Calculated properties

| formula | space group | functional | result |
|---|---|---|---|
| C2WZr | #166 | AM05 | unit cell volume (hexagonal axes) 134.7 Å³; number of formula units Z 3 |
| HgPbSSe | #156 | PET-OMat-S (machine-learned potential) | volume of the conventional unit cell (Z = 1) 118.1 Å³ |